Simulation summary

r²SCAN predicts that NiRh₆Ir₅ (Cmmm, no. 65) has an electronic density of states at the Fermi level N(EF) of 1.02 per eV per atom.
r²SCAN predicts that CaAg2AlS4 (I-42m) has an electronic density of states at the Fermi level N(EF) of 0.39 per eV per atom.
r2SCAN+rVV10 predicts that Ho6CoBi2 (P-62m) has an electronic density of states at the Fermi level N(EF) of 0.54 per eV per atom.
r²SCAN gives VRhGe (P4/nmm) an electronic density of states at the Fermi level N(EF) of 0.30 per eV per atom.
r²SCAN predicts that EuYPd2 (Amm2) has an electronic density of states at the Fermi level N(EF) of 0.68 per eV per atom.
r²SCAN predicts that Ta₅NbW₆ (Immm, no. 71) has an electronic density of states at the Fermi level N(EF) of 0.75 per eV per atom.
r²SCAN gives Ca3Ag3Ga8 (Immm) an electronic density of states at the Fermi level N(EF) of 0.26 per eV per atom.
r²SCAN gives Th2Cr2C3 (C2/m) an electronic density of states at the Fermi level N(EF) of 0.44 per eV per atom.
r²SCAN gives Ba₂Rh₂Sn (C2/c, no. 15) an electronic density of states at the Fermi level N(EF) of 0.59 per eV per atom.
r²SCAN predicts that Ru₂Rh₅Pt₂ (P1̄, no. 2) has an electronic density of states at the Fermi level N(EF) of 1.12 per eV per atom.
r²SCAN gives Sc₆MnPd₅ (Immm, no. 71) an electronic density of states at the Fermi level N(EF) of 0.60 per eV per atom.
r²SCAN gives PtCuGa (C2/m, no. 12) an electronic density of states at the Fermi level N(EF) of 0.27 per eV per atom.
r²SCAN predicts that ZrRhPt (P6₃/mmc, no. 194) has an electronic density of states at the Fermi level N(EF) of 0.56 per eV per atom.
r²SCAN gives PtCuIn (P4/nmm, no. 129) an electronic density of states at the Fermi level N(EF) of 0.38 per eV per atom.
r²SCAN gives Pd6AgAu2 (C2/m) an electronic density of states at the Fermi level N(EF) of 0.98 per eV per atom.
r²SCAN predicts that MgHfZn₂ (P4/mmm, no. 123) has an electronic density of states at the Fermi level N(EF) of 0.45 per eV per atom.